First-principles data

* NaCl-type calcium telluride: DFT-LDA cell volume (8 atoms) 240.9 Å³
* Pd9Pt2Au (P4/mmm): r2SCAN meta-GGA cell volume (Z = 1) 182.3 Å³
* zinc-blende indium antimonide: r2SCAN+rVV10 cell volume 277.4 Å³, number of atoms in the cell 8
* Ti3Ru4Cu (R-3m): SCAN cell volume (hexagonal axes) 329.5 Å³, number of atoms in the cell 24
* tetragonal GdLa2O4Br (P4/mmm): r2SCAN+rVV10 cell volume 150.2 Å³, number of formula units Z 1, volume per atom 18.77 Å³
* tetragonal Ag3Hf (P4/nmm): r2SCAN meta-GGA cell volume (8 atoms) 148.6 Å³, volume per atom 18.57 Å³
* monoclinic NpAg2Na2S4 (C2/m): r2SCAN meta-GGA cell volume (18 atoms) 400.9 Å³
* monoclinic Bi2MgSrCs2 (P21/m): r2SCAN+rVV10 cell volume (Z = 2) 481.1 Å³
* Cs12MnIr3F28 (Immm): r2SCAN meta-GGA cell volume (88 atoms) 1792 Å³, volume per atom 20.36 Å³
* rhombohedral BiSnNi (R-3m): HSE06+D3(BJ) cell volume (hexagonal axes, 18 atoms) 384.8 Å³, volume per atom 21.38 Å³
* Ti2MnFeCo4 (P4/mmm): r2SCAN meta-GGA cell volume (Z = 1) 99.28 Å³
* monoclinic rubidium tribromide (RbBr3) (P21): r2SCAN+rVV10 cell volume (8 atoms) 281.5 Å³, volume per atom 35.19 Å³
* WOSe2 (Cmme): r2SCAN+rVV10 cell volume 724.5 Å³, number of atoms in the cell 32, volume per atom 22.64 Å³
* Ir2Pt7 (P-31m): HISS cell volume 132.5 Å³, number of atoms in the cell 9
* CaIrIn6 (P4/mmm): r2SCAN meta-GGA cell volume 201.0 Å³, number of atoms in the cell 8
* monoclinic PtY6P2S3 (C2/m): r2SCAN meta-GGA cell volume (24 atoms) 537.6 Å³